1. BiPd2O4 (I41/a): r²SCAN CIE 1976 lightness 57, CIELAB a* 7, CIELAB b* (+ yellow, − blue) -6, C* (CIELAB color) 9
2. Al₃Pd₇ (C2/m): r²SCAN CIE 1976 lightness 82, CIELAB b* (+ yellow, − blue) 3, C* (CIELAB color) 3
3. Pd₃Sb₂Sr₂ (C2/m): r²SCAN CIE 1976 lightness 71, CIELAB a* 0.00, CIELAB b* (+ yellow, − blue) 3, C* (CIELAB color) 3
4. Ga₂Ti (Cmmm): r²SCAN CIE 1976 lightness 78, CIELAB a* -3, CIELAB b* (+ yellow, − blue) 4, C* (CIELAB color) 5
5. TiPtSi (P21/m): r²SCAN CIE 1976 lightness 78, CIELAB a* 0.00, CIELAB b* (+ yellow, − blue) 5, C* (CIELAB color) 5
6. FeHfMn (Imma): r²SCAN CIE 1976 lightness 82, CIELAB a* -3, CIELAB b* (+ yellow, − blue) 2, C* (CIELAB color) 3
7. CaRu₂Si₂ (I4/mmm): r²SCAN CIE 1976 lightness 74, CIELAB a* -3, CIELAB b* (+ yellow, − blue) 8, C* (CIELAB color) 9
8. Ag₅Au₅Zn₂ (C2/m): r²SCAN CIE 1976 lightness 94, CIELAB a* -4, CIELAB b* (+ yellow, − blue) 22, C* (CIELAB color) 22